DFT results

Within r²SCAN+rVV10, C8H24Cu5N34 (P-1, no. 2) is found to have an elastic stiffness C45 of -1.6 GPa, an elastic stiffness C46 of 0.6 GPa and an elastic stiffness C56 of -0.7 GPa.

Within r²SCAN+rVV10, CaLa3Te4 (Cmmm, no. 65) is found to have an elastic stiffness C44 of 14.4 GPa, an elastic stiffness C55 of 64.0 GPa and an elastic stiffness C66 of 14.2 GPa.

Within r²SCAN, ordered ZnSn0.5Ge0.5As2 (I-4, no. 82) is found to have an elastic stiffness C16 of -0.4 GPa.

Within r²SCAN, Pr2SbO5F (P21/c) is found to have an elastic stiffness C11 of 241 GPa, an elastic stiffness C12 of 110 GPa, an elastic stiffness C13 of 89.6 GPa, an elastic stiffness C22 of 225 GPa, an elastic stiffness C23 of 114 GPa and an elastic stiffness C33 of 302 GPa.

Ni5AlP2 (Immm, no. 71) was studied in r²SCAN, where its elastic stiffness C11 equals 245 GPa, its elastic stiffness C12 equals 139 GPa, its elastic stiffness C13 equals 141 GPa, its elastic stiffness C22 equals 265 GPa, its elastic stiffness C23 equals 128 GPa and its elastic stiffness C33 equals 310 GPa.

TaVAl (Imma) was studied in r²SCAN, where its elastic stiffness C44 equals 145 GPa, its elastic stiffness C55 equals 118 GPa and its elastic stiffness C66 equals 112 GPa.

Within r²SCAN, Y4SiPS2 (P2/m, no. 10) is found to have an elastic stiffness C44 of 70.5 GPa, an elastic stiffness C55 of 70.2 GPa, an elastic stiffness C66 of 59.1 GPa, an elastic stiffness C15 of -18.6 GPa, an elastic stiffness C25 of 16.4 GPa and an elastic stiffness C35 of 0.5 GPa.

C16H20Cl2NiO10 (P-1, no. 2) was studied in r²SCAN+rVV10, where its elastic stiffness C11 equals 34.6 GPa, its elastic stiffness C12 equals 9.8 GPa, its elastic stiffness C13 equals 18.7 GPa, its elastic stiffness C22 equals 23.1 GPa, its elastic stiffness C23 equals 9.9 GPa and its elastic stiffness C33 equals 27.9 GPa.

Within r²SCAN, Tl4V2O7 (P-3m1, no. 164) is found to have an elastic stiffness C11 of 59.0 GPa, an elastic stiffness C12 of 35.9 GPa, an elastic stiffness C13 of 19.5 GPa, an elastic stiffness C33 of 63.5 GPa, an elastic stiffness C44 of 14.1 GPa and an elastic stiffness C14 of 2.3 GPa.

Within r²SCAN, LaZrAsO (P4/nmm, no. 129) is found to have an elastic stiffness C11 of 136 GPa, an elastic stiffness C12 of 68.2 GPa, an elastic stiffness C13 of 51.8 GPa, an elastic stiffness C33 of 108 GPa, an elastic stiffness C44 of 32.7 GPa and an elastic stiffness C66 of 52.2 GPa.

Within r²SCAN, NaCdVO4 (Cmcm) is found to have an elastic stiffness C11 of 87.8 GPa, an elastic stiffness C12 of 18.2 GPa, an elastic stiffness C13 of 38.1 GPa, an elastic stiffness C22 of 108 GPa, an elastic stiffness C23 of 68.2 GPa and an elastic stiffness C33 of 200 GPa.

Within r²SCAN, LaPt4Ga (Cmmm, no. 65) is found to have an elastic stiffness C11 of 240 GPa, an elastic stiffness C12 of 121 GPa, an elastic stiffness C13 of 135 GPa, an elastic stiffness C22 of 252 GPa, an elastic stiffness C23 of 128 GPa and an elastic stiffness C33 of 306 GPa.

LaPt2InSi (P4/nmm, no. 129) was studied in r²SCAN, where its elastic stiffness C11 equals 171 GPa, its elastic stiffness C12 equals 94.6 GPa, its elastic stiffness C13 equals 117 GPa, its elastic stiffness C33 equals 164 GPa, its elastic stiffness C44 equals 51.2 GPa and its elastic stiffness C66 equals 25.6 GPa.

Within r²SCAN+rVV10, ZrTeSeS (P21/m) is found to have an elastic stiffness C11 of 126 GPa, an elastic stiffness C12 of 26.2 GPa, an elastic stiffness C13 of 13.7 GPa, an elastic stiffness C22 of 116 GPa, an elastic stiffness C23 of 12.9 GPa and an elastic stiffness C33 of 46.2 GPa.

ordered CuGa0.5Al0.5O2 (P-3m1, no. 164) was studied in r²SCAN, where its elastic stiffness C11 equals 286 GPa, its elastic stiffness C12 equals 88.2 GPa, its elastic stiffness C13 equals 101 GPa, its elastic stiffness C33 equals 556 GPa, its elastic stiffness C44 equals 36.5 GPa and its elastic stiffness C14 equals -0.7 GPa.

Within r²SCAN+U, Ca2TiWO6 (P-1, no. 2) is found to have an elastic stiffness C44 of 42.3 GPa, an elastic stiffness C55 of 50.9 GPa, an elastic stiffness C66 of 129 GPa, an elastic stiffness C14 of 1.0 GPa, an elastic stiffness C15 of -21.2 GPa and an elastic stiffness C16 of 5.0 GPa.